Calculated properties

Within r²SCAN+rVV10, AgHgSbSe₂ in #11 is found to have a hole effective mass at 16° from the normal to the ab plane of 0.18 m_e, an effective hole mass parallel to b of 0.42 m_e and an effective mass of holes at 16° to the a-axis of 0.92 m_e.

Within DFT (LDA), Pt₅Ni in #123 (↑↓↑↓ spin stacking of (001) planes) is found to have a DOS near EF (about ±0.4 eV) of 1.539 states/eV per atom and a maximum local spin moment of 0.430 μ_B.

Within DFT-HSE06, RbCO₂N₄ in #15 is found to have a calculated minimum direct band gap of 2.38 eV.

CaAsP in #5 (300 K) was studied in DFT-r2SCAN, where its frequency at 50% cumulative lattice thermal conductivity for 100 nm grains equals 71 cm⁻¹ and its frequency at 90% cumulative lattice thermal conductivity for 100 nm grains equals 150 cm⁻¹.

Within r²SCAN+rVV10, CsNa₂TeCl in #63 is found to have a number of electrons in occupied 5p states per Cs atom of 6.0, a normalized first moment of the occupied Cs 5p projected density of states about the VBM of -8.01 eV, a number of electrons in occupied 5s states per Te atom of 1.8, a normalized first moment of the occupied Te 5s projected density of states about the VBM of -9.12 eV, a number of electrons in occupied 5p states per Te atom of 5.3 and a normalized first moment of the occupied Te 5p projected density of states about the VBM of -0.57 eV.

Within DFT-r2SCAN, DyMgAg in #189 is found to have a G-modulus of 19.0 GPa, an elastic modulus (E) of 51.8 GPa, a negative ratio of transverse to axial strain of 0.36, a calculated density of 7.03 g/cm3, a hydrostatic bulk modulus of 63.0 GPa and a universal anisotropy of 2.6.

FrCsPb2F6 in Fm-3m (-2.4% biaxial strain in the (111) plane, other dimensions held) was studied in TASK, where its calculated minimum direct band gap equals 4.493 eV.

Within DFT-r2SCAN, Ag₃SbO₄ in #91 is found to have a nearest-neighbour Sb–O distance of 1.97 Å and a nearest-neighbour Ag–O distance of 2.15 Å.